r2SCAN+rVV10 with HSE06 band edges run on CuLa3Se7Si (P63, hexagonal), Cu_Si, in the growth limit that most favours this defect (remark: further charges may be stable) finished: formation energy E_f of the defect with charge -1 for a Fermi level at the top of the valence band = 2.06 eV, formation energy E_f of the defect with charge -2 for a Fermi level at the top of the valence band = 2.97 eV, formation energy E_f of the defect with charge -3 for a Fermi level at the top of the valence band = 4.37 eV
r2SCAN with HSE06 band edges run on antifluorite dicalcium germanide, Y_Ca, in the growth limit that most favours this defect finished: formation energy E_f of the defect with charge +1 for a Fermi level at the top of the valence band = -0.78 eV, formation energy E_f of the defect with charge 0 for a Fermi level at the top of the valence band = 0.23 eV
r2SCAN+rVV10 with HSE06 band edges run on 2H-WSe2 (P63/mmc), Sn on W's site, in the growth that favours it most finished: formation energy E_f of the defect with charge +2 for a Fermi level at the top of the valence band = 4.04 eV, formation energy E_f of the defect with charge +1 for a Fermi level at the top of the valence band = 3.56 eV, formation energy E_f of the defect with charge 0 for a Fermi level at the top of the valence band = 3.66 eV, formation energy E_f of the defect with charge -1 for a Fermi level at the top of the valence band = 4.21 eV, formation energy E_f of the defect with charge -2 for a Fermi level at the top of the valence band = 5.25 eV
r2SCAN with HSE06 band edges run on Mg3N4SrTi (I41/a, tetragonal), V_N, Wyckoff site 16f, x = 0.08, y = 0.08, z = 0.69, optimal growth conditions for forming this defect finished: formation energy E_f of the defect with charge +3 for a Fermi level at the top of the valence band = -2.94 eV, formation energy E_f of the defect with charge +2 for a Fermi level at the top of the valence band = -2.30 eV, formation energy E_f of the defect with charge +1 for a Fermi level at the top of the valence band = -0.92 eV, formation energy E_f of the defect with charge 0 for a Fermi level at the top of the valence band = 1.48 eV, formation energy E_f of the defect with charge -1 for a Fermi level at the top of the valence band = 4.46 eV